Hf4WCN4 (I4mm) by r2SCAN → average volume per atom 11.4 Å³ per atom
Fe2Pt (I41/amd) by r2SCAN → modulus of the Fe atomic spin moment with SO coupling 3.11 Bohr magnetons, modulus of the Pt atomic spin moment with SO coupling 0.38 Bohr magnetons, total spin moment (SOC included) 6.34 μB per formula unit
BaMg2P2 (P-3m1) by G0W0 from r²SCAN → calculated Eg (G0W0, target gap for shifting the spectrum) 2.15 eV, one-shot GW band gap 2.15 eV
Al2O3 (C2/m) by r2SCAN → electron–LO-phonon coupling constant αe 1.99, electron polaron binding energy 181 meV, electron polaron effective mass 0.63 mₑ, Fröhlich electron-phonon coupling parameter for holes 5.04, E_bind of the hole polaron 483 meV, ⟨ħω_LO⟩ 88 meV
Mg4SnGe (R-3m) by r2SCAN → ⟨ωph⟩ 180 1/cm, Debye temperature from the mean phonon frequency 345 K, largest frequency gap in the phonon band structure 0 1/cm, vibrational energy at 0 K 33.4 meV/atom, specific heat at constant volume at 298 K 0.484 J/g·K
Pnma GeS(100) on P42/mnm SnO2(110) by r²SCAN+rVV10 with HSE06 band edges → valence band offset (GeS relative to SnO2) 2.77 eV, conduction band offset (GeS relative to SnO2) 1.61 eV
spinel MgMn2O4 (I41/amd) by r²SCAN+U → electron effective mass m* 1.20 mₑ
Mg2CuIn (I4/mmm) by r2SCAN → plasma frequency ωp 7.66 eV, root mean square (RMS) electron velocity on the Fermi surface 11.7 ×10⁵ m/s, bulk resistivity × electron mean free path 10.4 ×10⁻¹⁶ Ω m², lowest plasma frequency ωp 7.18 eV, max. plasma freq. 7.89 eV, resistivity × MFP along the best axis 9.98 ×10⁻¹⁶ Ω m²